DFT results

Compound & Symmetry & Case & Functional & Result \\
\hline
rock-salt ZrC & Fm-3m & spin-orbit: if heavy & r²SCAN & minimum over directions of the phonon-limited resistivity ρ at 300 K (r2SCAN, with SOC correction if any) 18.22 micro-ohm cm; ratio of worst-direction to best-direction resistivity in r2SCAN, after any SOC correction 1.00; r2SCAN Ziman electron-phonon resistivity at 77 K, SOC-corrected where applicable 0.92 micro-ohm cm; relative increase in electron-phonon resistivity with temperature at 300 K in r²SCAN (spin-orbit correction included, if any) 0.504 % per K; Drude momentum relaxation time of electrons at 300 K in r2SCAN, with any spin-orbit coupling correction included 25.9 fs; r²SCAN intraband plasma frequency with spin-orbit coupling correction, if any 3.22 eV \\
Sc4GaS3 & Pm-3m & spin-orbit: if heavy & r²SCAN & minimum over directions of the phonon-limited resistivity ρ at 300 K (r2SCAN, with SOC correction if any) 33.77 micro-ohm cm; ratio of worst-direction to best-direction resistivity in r2SCAN, after any SOC correction 1.00; r2SCAN Ziman electron-phonon resistivity at 77 K, SOC-corrected where applicable 4.17 micro-ohm cm; relative increase in electron-phonon resistivity with temperature at 300 K in r²SCAN (spin-orbit correction included, if any) 0.378 % per K; Drude momentum relaxation time of electrons at 300 K in r2SCAN, with any spin-orbit coupling correction included 12.5 fs; Drude plasma frequency calculated with r2SCAN 3.41 eV \\
Th3P4-type La3S4 & - & - & r²SCAN & minimum over directions of the phonon-limited resistivity ρ at 300 K (r2SCAN, with SOC correction if any) 356.55 micro-ohm cm \\
Li4Zn3Al & P-4m2 & - & r²SCAN & minimum over directions of the phonon-limited resistivity ρ at 300 K (r2SCAN, with SOC correction if any) 7.63 micro-ohm cm \\
Zr2CCl2 & P-3m1 & spin-orbit: if heavy & r²SCAN & minimum over directions of the phonon-limited resistivity ρ at 300 K (r2SCAN, with SOC correction if any) 41.82 micro-ohm cm; ratio of worst-direction to best-direction resistivity in r2SCAN, after any SOC correction 323.80; r2SCAN Ziman electron-phonon resistivity at 77 K, SOC-corrected where applicable 6.45 micro-ohm cm; relative increase in electron-phonon resistivity with temperature at 300 K in r²SCAN (spin-orbit correction included, if any) 0.410 % per K; Drude momentum relaxation time of electrons at 300 K in r2SCAN, with any spin-orbit coupling correction included 10.9 fs; Drude plasma frequency calculated with r2SCAN 2.67 eV \\